Calculated properties

MgSnGeBr6 (space group P4_2nm) / r²SCAN+rVV10 / energy above the hull (EAH): 72 meV per atom / cohesion energy: 2.99 eV atom⁻¹ / density: 4.19 g/cm^3 / ΔHf (incl. SOC): -0.957 eV atom⁻¹
Rb2LiPuCl6 (space group Fm-3m) / r²SCAN+rVV10 / energy above the hull (EAH): 38 meV per atom / cohesion energy: 3.85 eV atom⁻¹ / density: 3.76 g/cm^3 / ΔHf (incl. SOC): -2.351 eV atom⁻¹